K2CN2 in C2/m; r2SCAN0; volume of the conventional unit cell (Z = 2): 178.0 Å³
HgTiS₂ in P6₃/mmc; DFT-r2SCAN; volume of the conventional unit cell (8 atoms): 184.6 Å³
C₈H₁₁NO₃S₂ in P1̄; r2SCAN+rVV10; volume of the conventional unit cell (Z = 2): 498.5 Å³
HfAgPtZn in I4̄m2; HISS+SOC; volume of the conventional unit cell (8 atoms): 133.8 Å³
Ba₃PtAu₂As₃ in R32; OFR2; volume of the conventional unit cell (hexagonal axes): 710.8 Å³; number of atoms in the cell: 27; volume per atom: 26.33 Å³
RhPt₂Al₄ in R3̄m; vdW-DF2; volume of the conventional unit cell (hexagonal axes): 353.1 Å³; number of atoms in the cell: 21
MgCdSn₂P₄ in I4̄; r2SCAN+rVV10; volume of the conventional unit cell: 400.0 Å³; number of formula units Z: 2
BaMn₂Bi₂ in P3̄m1; DFT-r2SCAN; volume of the conventional unit cell (5 atoms): 161.2 Å³
In₂NiSn in P3m1; SevenNet-l3i5 (machine-learned potential); volume of the conventional unit cell: 88.81 Å³; number of formula units Z: 1
KMgCl3 in Pnma; r2SCAN+rVV10; volume of the conventional unit cell (Z = 4): 496.6 Å³
Ga₄Al in C2/m; DFT-HSE06; volume of the conventional unit cell: 178.8 Å³; number of formula units Z: 2
Zr₄MnAl₇ in Amm2; MACE-MPA-0 (machine-learned potential); volume of the conventional unit cell: 418.4 Å³; number of formula units Z: 2
Sr₂TaO₃(BO₃) in P2₁/m; DFT-r2SCAN; volume of the conventional unit cell: 279.0 Å³; number of formula units Z: 2
MgAl₂TiO₆ in R3; DFT-r2SCAN; volume of the conventional unit cell (hexagonal axes): 277.8 Å³; number of atoms in the cell: 30; volume per atom: 9.260 Å³
MgTaAu₆ in P4/mmm; DFT-PBEsol; volume of the conventional unit cell (8 atoms): 137.4 Å³
Sr₁₆YSc₃₁O₆₄ in Cm; DFT-r2SCAN; volume of the conventional unit cell: 2834 Å³; number of atoms in the cell: 224; volume per atom: 12.65 Å³
alpha-Y₂Si₂O₇; PBE0; volume of the conventional unit cell (Z = 4): 525.4 Å³
TiNi₂Al₃ in P3̄m1; DFT (LDA); volume of the conventional unit cell (6 atoms): 77.53 Å³
Sc2AlN3 in I4/mmm; DFT (LDA); volume of the conventional unit cell (12 atoms): 121.7 Å³
YSc₅GaN₇ in Cm; PET-OMAD-S+D3(BJ) (machine-learned potential); volume of the conventional unit cell (28 atoms): 311.3 Å³; volume per atom: 11.12 Å³
NaIBr2 in R-3m; DFT-PBEsol; volume of the conventional unit cell (hexagonal axes, Z = 3): 445.4 Å³; volume per atom: 37.12 Å³
GeAs2Te4 in C2/m; r2SCAN+rVV10; volume of the conventional unit cell: 401.4 Å³; number of formula units Z: 2
Li₂MgHgAs₂ in P4̄m2; DFT-r2SCAN; volume of the conventional unit cell: 120.9 Å³; number of atoms in the cell: 6
Al3GaBi4S8 in P-1; MACE-MPA-0 (machine-learned potential); volume of the conventional unit cell (16 atoms): 362.5 Å³; volume per atom: 22.66 Å³
CeGaO₃ in Pnma; r2SCAN+U; volume of the conventional unit cell (20 atoms): 234.2 Å³
WVN in P4/nmm; DFT-PBE; volume of the conventional unit cell: 67.44 Å³; number of formula units Z: 2
Cs2PuSe2Cl2 in I4/mmm; r2SCAN+rVV10; volume of the conventional unit cell: 523.0 Å³; number of atoms in the cell: 14
NdCo₄Al₈ in I4/mmm; DFT-PBE; volume of the conventional unit cell (Z = 2): 379.3 Å³
NaBiS₂ in Cmmm; PET-MAD-S 1.6+D3(BJ) (machine-learned potential); volume of the conventional unit cell (32 atoms): 746.3 Å³
CdZnTe₂ in P3m1; TM (remark: doubtful: the cell isn't fully relaxed); volume of the conventional unit cell: 123.6 Å³; number of formula units Z: 1
Au₂Sc₂SeS₃ in Cm; DFT-r2SCAN; volume of the conventional unit cell: 401.7 Å³; number of formula units Z: 2; volume per atom: 25.11 Å³
SrAg₂Si₂ in I4/mmm; revPBE; volume of the conventional unit cell: 210.7 Å³; number of formula units Z: 2